Simulation summary

| Crystal | Symmetry | System | Theory | Remark | Result |
|---|---|---|---|---|---|
| CuNi4Sr2Sb3 | P-4m2 | - | HSE06 | - | mean density of states in a window of roughly ±0.2 eV centred on EF 0.379 states/eV per atom |
| Nb5Al | Cmmm | 7.5 GPa | vdW-DF-cx | - | mean density of states in a window of roughly ±0.2 eV centred on EF 0.869 states/eV per atom |
| NaCl-type BiPu | - | - | LDA | - | mean density of states in a window of roughly ±0.2 eV centred on EF 4.998 states/eV per atom; average vF 0.621 10⁵ m/s; spin polarisation near the Fermi level 96.15 %; Voigt–Reuss–Hill shear modulus 29.86 GPa; Young's modulus E in the Hill approximation 77.13 GPa; stiffness matrix element C11 174.8 GPa |
| Al3Pd2RhY2La | Amm2 | uniaxially strained by +3% along [001] | WC | - | mean density of states in a window of roughly ±0.2 eV centred on EF 0.686 states/eV per atom |
| Al4CuAg2Pt | P3m1 | - | GGA-PBEsol | - | mean density of states in a window of roughly ±0.2 eV centred on EF 0.184 states/eV per atom |
| Cu5Ni | Cmmm | 5 GPa | WC | - | mean density of states in a window of roughly ±0.2 eV centred on EF 0.375 states/eV per atom |
| Pt3NbTi2 | Amm2 | - | GGA-PBEsol | - | mean density of states in a window of roughly ±0.2 eV centred on EF 0.841 states/eV per atom |
| InAu2PdSb | P3m1 | constrained to the PdNi2InSb lattice | MS-PBEl | - | mean density of states in a window of roughly ±0.2 eV centred on EF 0.237 states/eV per atom |
| ZrIrSi | - | (100) film, about 13 Å thick, with Sn for the outermost Si | optB88-vdW | - | mean density of states in a window of roughly ±0.2 eV centred on EF 0.719 states/eV per atom |
| WTi2C2 | P4/mbm | - | r²SCAN | - | mean density of states in a window of roughly ±0.2 eV centred on EF 0.241 states/eV per atom |
| W3MoN4 | P3m1 | - | MGGAC | - | mean density of states in a window of roughly ±0.2 eV centred on EF 0.607 states/eV per atom |
| AgIrHf2 | P4/mmm | - | GGA-PBEsol | - | mean density of states in a window of roughly ±0.2 eV centred on EF 0.737 states/eV per atom; average vF 4.075 10⁵ m/s; Voigt–Reuss–Hill shear modulus 47.84 GPa; Young's modulus E in the Hill approximation 131.7 GPa; stiffness matrix element C11 282.0 GPa; stiffness matrix element C12 105.5 GPa |
| SnNi6Sr2 | C2/m | - | GGA-PBEsol | - | mean density of states in a window of roughly ±0.2 eV centred on EF 0.870 states/eV per atom |
| PbGa2Y3Ge | Cm | - | LDA | - | mean density of states in a window of roughly ±0.2 eV centred on EF 0.614 states/eV per atom |
| AuNb | P4/mmm | (001) in-plane biaxial strain of +2%, no out-of-plane cell relaxation | v2-sregTM | - | mean density of states in a window of roughly ±0.2 eV centred on EF 0.841 states/eV per atom; average vF 5.150 10⁵ m/s |
| MgScIrPt | F-43m | - | HSE06 | doubtful | mean density of states in a window of roughly ±0.2 eV centred on EF 0.211 states/eV per atom |
| Hf7Si | I4/mmm | - | LDA | - | mean density of states in a window of roughly ±0.2 eV centred on EF 1.129 states/eV per atom |
| Al5P4Sb | R3m | - | LDA | - | mean density of states in a window of roughly ±0.2 eV centred on EF 0.047 states/eV per atom |
| Au2MgCaSi | I-4m2 | constrained to the CaMgAu2Al lattice | WC | - | mean density of states in a window of roughly ±0.2 eV centred on EF 0.530 states/eV per atom |
| ZnGe | P-1 | constrained to the AlGe lattice | r²SCAN | - | mean density of states in a window of roughly ±0.2 eV centred on EF 0.473 states/eV per atom; average vF 7.121 10⁵ m/s; orientationally averaged unscreened plasma frequency 6.141 eV; bulk resistivity × MFP, directional mean 11.22 10⁻¹⁶ Ω m² |
| Ga5CoZr | P4/mmm | - | LDA | - | mean density of states in a window of roughly ±0.2 eV centred on EF 0.389 states/eV per atom |
| TiZr3As4 | P3m1 | - | r²SCAN | - | mean density of states in a window of roughly ±0.2 eV centred on EF 0.359 states/eV per atom; Voigt–Reuss–Hill shear modulus 72.96 GPa; Young's modulus E in the Hill approximation 183.3 GPa; stiffness matrix element C11 189.1 GPa; stiffness matrix element C12 82.95 GPa; stiffness matrix element C13 93.18 GPa |
| TaPt | P4/nmm | +3% biaxial strain in the (100) plane, other dimensions held | optB88-vdW | - | mean density of states in a window of roughly ±0.2 eV centred on EF 0.496 states/eV per atom; average vF 5.438 10⁵ m/s; strain energy per atom 42.89 meV per atom; avg. in-plane stress (+ = tension) 12.50 GPa |
| Co3V2 | Immm | 12 GPa | HSE06 | doubtful: it relaxed to a cell whose proportions differ from the given one's by over 8% | mean density of states in a window of roughly ±0.2 eV centred on EF 0.540 states/eV per atom |